{"formula": "MoCr4Al", "sg": "F-43m, No. 216", "xc": "r²SCAN", "conventional cell volume [Å³]": 303.8, "number of formula units Z": 4}
{"formula": "BaPtZn2", "sg": "R3m, No. 160", "xc": "r²SCAN", "unit-cell volume (hexagonal axes, Z = 3) [Å³]": 290.3}
{"formula": "Mg4PdCu", "sg": "I422", "xc": "BEEF-vdW", "unit cell volume [Å³]": 228.1, "number of formula units Z": 2}
{"formula": "Ga3P2N", "sg": "Cmc21", "xc": "MACE-MPA-0 (machine-learned potential)", "unit cell volume [Å³]": 415.5, "number of atoms in the cell": 24}
{"formula": "Fr2KYBr6", "sg": "Fm-3m, No. 225", "xc": "PET-MAD-S 1.6+D3(BJ) (machine-learned potential)", "conventional cell volume [Å³]": 1618, "number of formula units Z": 4}
{"formula": "TiPt2S2Se4", "sg": "P-3m1, No. 164", "xc": "r2SCAN+D3(BJ)", "conventional cell volume [Å³]": 187.7, "number of atoms in the cell": 9, "volume per atom [Å³]": 20.86}
{"formula": "KTi2F6", "sg": "P-1", "xc": "r2SCAN+U", "cell volume V (Z = 5) [Å³]": 671.4, "volume per atom [Å³]": 14.92}
{"formula": "FePt3Ni2", "sg": "P-1, No. 2", "xc": "EAM (force field)", "unit cell volume [Å³]": 152.1, "number of atoms in the cell": 12}